DFT results

kesterite CZGSe; r2SCAN; specific heat c<sub>v</sub> at 298 K: 0.326 J g⁻¹ K⁻¹
ZnNiFeF<sub>6</sub> [P4<sub>2</sub>nm, No. 102]; r2SCAN+U; specific heat c<sub>v</sub> at 298 K: 0.653 J g⁻¹ K⁻¹
BiMnO(AsO4) [P-1]; r2SCAN+U; specific heat c<sub>v</sub> at 298 K: 0.368 J g⁻¹ K⁻¹
Y2Be2GeO7 [P-421m]; r2SCAN; specific heat c<sub>v</sub> at 298 K: 0.533 J g⁻¹ K⁻¹